First-principles data

* sodium diuranate (C2/m): r2SCAN+rVV10 atomic volume 14.3 Å^3/atom
* VTiCa2O6 (P2_1/m): HSE06 hybrid DFT size of the largest magnetic moment inside any vanadium atomic sphere 0.77 Bohr magnetons
* perovskite CaSnO3(010) with a cubic SrTiO3(100) overlayer: r2SCAN+rVV10 ideal work of separation 2.93 J m⁻², shortest film–substrate distance 1.93 Å, interface dipole barrier 1.65 eV
* Ga8Eu3 (Immm): r2SCAN meta-GGA (remark: metallic, and in good metals electrons carry most of the heat) K/G 1.54, longitudinal wave velocity 3.87 km/s, transverse sound velocity 2.28 km/s, average speed of sound 2.53 km/s, ΘD 269 K, κL,min 0.60 W m⁻¹ K⁻¹